First-principles data

| crystal | space group | system | theory | remark | result |
|---|---|---|---|---|---|
| Rb₂KCmF₆ | P2₁/c, monoclinic | - | r2SCAN | - | abs(m_s) on Cm (SOC) 6.18 μ_B; net spin magnetic moment including spin–orbit interaction 6.83 μB per formula unit |
| rubidium nickel arsenide (Rb₄NiAs₂) | R3̄m, rhombohedral | - | r²SCAN+rVV10 shifted to the HSE06 gap | - | ordinary refractive index at 589 nm 1.70; refractive index n_c at 589 nm 3.79 |
| Cu2O3 | Fdd2 | temperature: 900, bands: hse06, carriers: electrons, doping: 19 | r²SCAN's bands fitted to HSE06's (with spin-orbit coupling) | - | E_CBM − E_VBM of the bands used (HSE06+SOC) 1.52 eV |
| Ge₃S₂Te₄ | P3m1, trigonal | - | rev-vdW-DF2 | - | mean atomic volume 25 Å³ per atom |
| U2Ni2Sn | P4/mbm | 119Sn Mössbauer spectrum | r2SCAN | - | isomer shift at Sn nuclei (CaSnO₃ or SnO₂ standard) 1.79 mm/s; asymmetry parameter of the electric field gradient at Sn 0.00 |
| Ag5Zn7 | C2/m | - | r2SCAN | - | average atomic basin volume of silver from Bader analysis 17.5 Å³; average atomic basin volume of zinc from Bader analysis 13.9 Å³ |
| Ta3WC2N2 | Pmm2 | - | r2SCAN | - | lattice parameter a 2.868 Å; unit cell dimension b 2.952 Å; unit cell dimension c 10.26 Å; ρ_calc 14.89 g/cm^3; mean NN distance 2.216 Å; mean interatomic distance between tungsten and its 6 nearest neighbouring atoms 2.216 Å |
| In(SeO4)(OH) | P21/c | - | HSE06+D3 | - | ΔH_f -1.1 eV per atom |
| NbRh2Zn | I4/mmm | +3.6% shear strain between [001] and [110] | PET-OMat-S (machine-learned potential) | - | strain energy 5.642 meV per atom; shear stress component 3.357 GPa |
| chromium ditelluride (CrTe₂) | Cmce, orthorhombic | - | r²SCAN+rVV10 | - | g(E_F) 0.44 per eV per atom |
| intermetallic Sc₂Pt₃Cu₄ | C2/m, monoclinic | - | r2SCAN | - | Sc-site V_zz 2.78 ×10²¹ V/m²; asymmetry parameter of the electric field gradient at Sc 0.07; Sc quadrupolar coupling magnitude 14.8 MHz; max. NQR freq. (Sc) 3.17 MHz |
| VH₂ (111) (Fm3̄m)/PtSi (011) (Pnma) stack | - | - | r²SCAN+rVV10 | - | work per unit area to separate the interface into two free surfaces 1.79 J/m^2; shortest distance across the interface 1.81 Å; contact potential difference Φ(VH₂) − Φ(PtSi) -0.53 eV |
| intermetallic Ti₃FeRh₂ | P4/mmm, tetragonal | - | SevenNet-l3i5 (machine-learned potential) | doubtful: it relaxed to a cell whose proportions differ from the given one's by over 8% | mean atomic volume 14 Å³ per atom |
| Na₂ErSbTe₄ | P2/m, monoclinic | - | r²SCAN+rVV10 shifted to the HSE06 gap | 4f levels left out | theoretical energy difference ΔE (absorption onset minus band gap) 0.45 eV; direct absorption onset at α = 10 μm⁻¹ 2.17 eV; α_direct at λ = 589 nm 6.1 per μm; theoretical maximum power conversion efficiency of a 0.5 μm thick solar cell from direct absorption 19.3 % |
| bismuth chromium oxide (BiCrO₄) | P2/c, monoclinic | - | r²SCAN+U+rVV10 | - | g(E_F) 0.058 per eV per atom |
| Al₃PAs₂ | P3m1, trigonal | - | HSE06 | - | theoretical VBM–CBM gap 2.1 eV |
| intermetallic SrScMgPt₂ | I4̄m2, tetragonal | - | r2SCAN | - | resistivity × MFP, worst axis 25.5 ×10⁻¹⁶ Ω m² |
| NaCHN₄·H₂O | Pmma, orthorhombic | - | r²SCAN+rVV10 | - | bulk modulus 30 GPa |
| beta-krypton(II) fluoride | - | at p = 3 GPa | HSE06+BSE | - | ground-state direct-exciton binding energy 4.141 eV; optical gap (lowest bright exciton) 4.533 eV |
| CaCd₂TeO₆ | P2₁/c, monoclinic | - | HSE06 | - | theoretical smallest direct gap 3.45 eV; theoretical E_g^SOC 3.45 eV; theoretical lowest direct energy gap with spin–orbit effects 3.45 eV |
| palladium gold bismuth antimonide (PdAu₂Bi₂Sb₂) | C2/m, monoclinic | - | r²SCAN+rVV10 | - | small-sphere absorption in water over the 400–700 nm range 13 μm²/μm³; small-sphere absorption in water over the 700–1350 nm range 3.7 μm²/μm³ |
| intermetallic TiNbFe₂ | P4/mmm, tetragonal | - | r²SCAN+SOC | - | magnetocrystalline anisotropy energy per unit volume -0.50 MJ/m³; MCA energy -0.088 meV per magnetic atom; spin magnetisation 0.30 T |
| Ca3Ga3SbSi2O14 | P321 | - | r2SCAN | - | axial strain ε_a (%) at a volume strain of 1% 0.40; relative change in cell parameter c (%) for a relative volume change of 1% 0.21 |
| Ba2Mg2P3 | C2/m | holes | HSE06+SOC | - | maximum PF/τ at room temperature 6.5 ×10¹⁰ W/(m K² s); maximum PF/τ at 600 K 11 ×10¹⁰ W/(m K² s); maximum PF/τ at 900 K 13 ×10¹⁰ W/(m K² s) |